Simulation summary

## CuLiNa2Te2 [P-4m2, tetragonal], missing tellurium atom (V_Te)
the study of a defect in HSE06 (with r2SCAN's lattice and size correction) results
E_C − E_D (HSE06): 0.98 eV
deepest defect transition level measured from the nearer of the VBM and CBM (HSE06): 0.98 eV